Computed values

According to r²SCAN, Cs3KRe2O8 (C2/m) has an electron effective mass m* of 11.00 m0.

According to r²SCAN, Ir2CoSi (Cmcm, No. 63) has a magnetic moment at the Ir site of 0.23 Bohr magnetons and a magnetic moment at the Co site of 1.99 Bohr magnetons.

According to LDA, SrGa2P2 (P6_3/mmc, No. 194) (remark: doubtful: it includes the strain energy of another functional's geometry) has a formation energy of -0.69 eV/atom.

At the r²SCAN level, CaGe4O9 (C2, No. 5) shows an electron effective mass m* of 0.37 m0.

At the r²SCAN level, Ba2SrCu3F14 (C2/c, No. 15) shows an elastic constant C44 of 27.6 GPa, an elastic constant C55 of 24.1 GPa, an elastic constant C66 of 31.9 GPa, an elastic constant C15 of 2.7 GPa, an elastic constant C25 of -2.0 GPa and an elastic constant C35 of 2.2 GPa.

At the HSE06 level, CsAc2(IO6)(O2) (P2/m, No. 10) shows a theoretical minimum direct band gap of 4.02 eV, a theoretical band gap with SOC of 3.62 eV and a theoretical direct band gap with SOC of 4.02 eV.

According to r²SCAN+U, CrV3O8 (P1) has a maximum local magnetic moment of 2.38 Bohr magnetons, a net magnetization of 0.50 T and an energetic preference for ferromagnetism over the lowest-lying alternative ordering of 10.4 meV per magnetic atom.

At the PET-OMat-S+D3(BJ) (machine-learned potential) level, SnZnSe2 (R3m, No. 160) (at 2 gigapascals) (remark: without LO-TO splitting) shows a highest optical phonon frequency at Γ of 244 cm⁻¹.

According to rVV10, HfTi4S3Se7 (P3m1) has a frequency of the lowest Γ-point optical mode (negative values denote imaginary frequencies) of 14.71 cm⁻¹.

At the HISS level, Ga7As4Sb3 (R3m, No. 160) (at 2 gigapascals) shows a V/N of 24.2 Å^3/atom.

At the r²SCAN level, Ti6Sn2N (Fm-3m, No. 225) shows an ε_2 at 0.5 eV excluding the intraband (Drude) term of 67, an ε_2 at 0.75 eV excluding the intraband (Drude) term of 47, an ε_2 at 1 eV excluding the intraband (Drude) term of 53, an ε_2 at 1.25 eV excluding the intraband (Drude) term of 28, an ε_2 at 1.5 eV excluding the intraband (Drude) term of 22 and an ε_2 at 2 eV excluding the intraband (Drude) term of 21.

At the HSE06 level, interstitial Se in zinc-blende ZnSe (F-43m) shows a full width at half maximum of the emission band at 300 K for electron capture at charge +1 of 0.31 eV.

At the r²SCAN+rVV10 level, Mg2In2S5 (P-3m1, No. 164) shows an electron density-of-states effective mass of 0.23 m0, an effective density of states in the conduction band at 300 K of 2.7e+18 per cm³, a spacing of the two lowest CBs of 0.68 eV, a m_h of 2.5 m0, a m_h* (DOS) of 5.6 m0 and a N_v at 300 K of 3.4e+20 per cm³.

At the r²SCAN+U and HSE06 level, AgVP2O7 (P2_1/c, No. 14) shows a highest LO frequency of the IR-active modes of 1253 cm⁻¹.

At the PBEsol level, CaPdAl (P4/nmm, No. 129) shows a formation energy of -0.70 eV/atom.

At the r²SCAN level, V3Rh2Ir (Ima2) shows a plasma frequency ω_p of 2.85 eV, an rms band velocity at the Fermi level of 2.96 ×10⁵ m/s, a ρ·λ of 19.8 ×10⁻¹⁶ Ω m², a smallest principal plasma frequency of 2.31 eV, a highest plasma frequency ω_p in any direction of 3.57 eV and a ρ_0λ along the best axis of 12.5 ×10⁻¹⁶ Ω m².

According to r²SCAN+rVV10 with HSE06 band edges, antisite Zn on the Se sublattice in ordered Mg0.5Zn0.5Se (R3m, No. 160) (Wyckoff position 3a (0, 0, 0.13)) has a (+/2+) thermodynamic transition level above the valence band edge of 1.34 eV, a (+/2+) thermodynamic transition level below the conduction band edge of 1.43 eV, a (0/+) thermodynamic transition level above the valence band edge of 1.75 eV, a (0/+) thermodynamic transition level below the conduction band edge of 1.02 eV, a (−/0) thermodynamic transition level above the valence band edge of 2.42 eV and a (−/0) thermodynamic transition level below the conduction band edge of 0.35 eV.

According to r²SCAN, Ti3Zn2Ga (Cmmm, No. 65) has an elastic constant C11 of 172 GPa, an elastic constant C12 of 80.9 GPa, an elastic constant C13 of 98.6 GPa, an elastic constant C22 of 171 GPa, an elastic constant C23 of 101 GPa and an elastic constant C33 of 156 GPa.

According to r²SCAN with HSE06 band edges, Cu on Zn's site in 15R-ZnS (R3m) (site 3a at 0 0 0, in the growth that favours it most) (remark: further charges may be stable) has an energy of defect formation with the Fermi level at the gap centre of 0.04 eV.

According to r²SCAN+U, SrLaFeMoO6 (P21/m) has a total magnetic moment per atom of 0.00 μB/atom.

According to HSE06 with spin–orbit coupling, p-type carriers in ordered CaSe0.75S0.25 (P4/mmm, No. 123) has a thermopower at 600 K for a doping level of 1e+18 cm⁻³ of 573 μV K⁻¹, a thermopower at 600 K for a doping level of 1e+19 cm⁻³ of 376 μV K⁻¹, a thermopower at 600 K for a doping level of 1e+20 cm⁻³ of 191 μV K⁻¹ and a thermopower at 600 K for a doping level of 1e+21 cm⁻³ of 58 μV K⁻¹.

At the r²SCAN level, AgGa(SeO4)2 (C2/m, No. 12) (for T = 300 K) shows an upper cut-off frequency enclosing 90% of the integrated spectral thermal conductivity κ(ω) for 100 nm grains of 332 cm⁻¹.

At the r²SCAN+U level, LaMn3Sc4O12 (Im-3) shows a modulus of elasticity in shear of 95.8 GPa, a Young's modulus of elasticity of 246 GPa, a Poisson's ratio σ of 0.28, a calculated density of 4.89 g/cm^3, a bulk modulus B of 188 GPa and an elastic anisotropy index Aᵁ of 0.00.

At the r²SCAN level, the (001) surface plane of Ca2PN3 (Cmce, No. 64) (N-terminated, with Ca beneath, from the bulk band edges) shows a conduction band minimum below the vacuum level of 1.19 eV.